| Formula | Space group | Theory | Result |
|---|---|---|---|
| AgBiGe2O6 | C2/c | r2SCAN shifted to the HSE06 gap | refractive index at 589 nm in a direction 5° from the a axis 2.04; refractive index at 589 nm nearly normal to the ab plane 2.05; refractive index n along [010] at λ = 589 nm 2.07 |
| GaBaSbS4 | P21/m | r2SCAN+rVV10 shifted to the HSE06 gap | c-axis refractive index at 589 nm 2.52; refractive index n along [010] at λ = 589 nm 2.55; n(589 nm) for E ⊥ bc 2.57 |
| In6IBr5 | C2/m | r2SCAN+rVV10 shifted to the HSE06 gap | refractive index at 589 nm in a direction 4° from the a axis 3.10; refractive index n along [010] at λ = 589 nm 3.13; refractive index at 589 nm nearly normal to the ab plane 3.27 |
| strontium scandate | Pnma | r2SCAN shifted to the HSE06 gap | refractive index na at 589 nm 1.98; refractive index n along [010] at λ = 589 nm 2.03; c-axis refractive index at 589 nm 2.01 |
| C15H17ClO | P21 | r2SCAN+rVV10 shifted to the HSE06 gap | refractive index n along [010] at λ = 589 nm 1.66; refractive index at 589 nm in a direction 45° from the a axis 1.74; RI at 589 nm (35° from the c axis) 2.06 |
| silver chromium fluoride Ag3CrF6 | R-3c | r2SCAN+U shifted to the HSE06 gap | refractive index perpendicular to the c axis at 589 nm 1.70; c-axis refractive index at 589 nm 1.68 |
| lithium tetrahydridoberyllate | P21/c | r2SCAN shifted to the HSE06 gap | refractive index at 589 nm in a direction 21° from the a axis 1.76; refractive index n along [010] at λ = 589 nm 1.77; RI at 589 nm (24° from the c axis) 1.78 |
| rubidium potassium gallium arsenide Rb2KGaAs2 | Ibam | r2SCAN+rVV10 shifted to the HSE06 gap | refractive index na at 589 nm 3.18; refractive index n along [010] at λ = 589 nm 3.30; c-axis refractive index at 589 nm 3.15 |
| zinc indium oxide Zn3In2O6 | P21/m | r2SCAN shifted to the HSE06 gap | index of refraction at 589 nm for light polarized perpendicular to the ab-plane 2.04; refractive index n along [010] at λ = 589 nm 2.09; refractive index na at 589 nm 2.09 |
| barium lutetium iron oxide BaLuFe4O7 | P21 | r2SCAN+U shifted to the HSE06 gap | RI at 589 nm (43° from the c axis) 2.18; refractive index at 589 nm in a direction 44° from the a axis 2.29; refractive index n along [010] at λ = 589 nm 2.33 |
| Cs3HSe2O8 | C2/c | r2SCAN shifted to the HSE06 gap | n(589 nm) for E ⊥ bc 1.61; c-axis refractive index at 589 nm 1.64; refractive index n along [010] at λ = 589 nm 1.65 |
| rubidium samarium thulium oxide Rb2SmTmO4 | P2/m | r2SCAN shifted to the HSE06 gap | index of refraction at 589 nm for light polarized perpendicular to the ab-plane 1.82; refractive index n along [010] at λ = 589 nm 1.89; refractive index na at 589 nm 1.89 |
| potassium ruthenate(VI) | Pnma | r2SCAN shifted to the HSE06 gap | refractive index na at 589 nm 1.98; refractive index n along [010] at λ = 589 nm 1.96; c-axis refractive index at 589 nm 1.91 |
| BaHgNiF6 | P-31c | r2SCAN+U shifted to the HSE06 gap | refractive index perpendicular to the c axis at 589 nm 1.58; c-axis refractive index at 589 nm 1.54 |
| lithium calcium osmium oxide Li3Ca2OsO6 | C2/m | r2SCAN shifted to the HSE06 gap | refractive index at 589 nm nearly normal to the ab plane 2.01; refractive index at 589 nm in a direction 9° from the a axis 2.03; refractive index n along [010] at λ = 589 nm 2.06 |
| C6H6N2O2 | P21/c | r2SCAN+rVV10 shifted to the HSE06 gap | RI at 589 nm (19° from the c axis) 1.58; refractive index n along [010] at λ = 589 nm 2.18; refractive index at 589 nm in a direction 52° from the a axis 2.96 |